{"compound": "wurtzite CdSe", "system": "Ni_{Cd} defect", "method": "r²SCAN+rVV10 with HSE06 band edges", "unpaired-electron count n_unp at a net charge of +1": 3, "unpaired-electron count n_unp at a net charge of 0": 2}
{"compound": "Ti5V4C6", "space_group": "C2/m", "system": "neutral C vacancy, C-rich", "method": "r2SCAN meta-GGA", "defect formation enthalpy ΔH_f [eV]": 1.71}
{"compound": "amorphous Ge28Se72", "method": "r²SCAN+rVV10", "remark": "a learned potential made the glass", "average Born effective charge of Ge [e]": 2.35, "average Born effective charge of Se [e]": -0.91}
{"compound": "AlB2-type VB2", "system": "diffusion of interstitial boron, path: the easiest", "method": "r²SCAN on a learned potential's paths", "E_m [eV]": 0.16}
{"compound": "AgCuZnSiS4", "space_group": "I-4, No. 82", "method": "r2SCAN meta-GGA", "remark": "without LO-TO splitting", "highest Γ-point phonon frequency [cm-1]": 497}
{"compound": "VN(100) contact to 1L-antimonene", "method": "r²SCAN+rVV10 with HSE06 band edges", "remark": "this method failed a lab check: a barrier's change between two contacts, against spectra", "n-type Schottky barrier [eV]": 0.441, "p-type Schottky barrier [eV]": 1.03}
{"compound": "zircon ScVO4", "method": "r2SCAN meta-GGA", "average on-site force constant of Sc [N/m]": 181, "average on-site force constant of V [N/m]": 812, "average on-site force constant of O [N/m]": 251}
{"compound": "SnPb6Si", "space_group": "Amm2", "method": "TASK", "DOS near E_F (about ±0.2 eV) [states/eV per atom]": 0.444}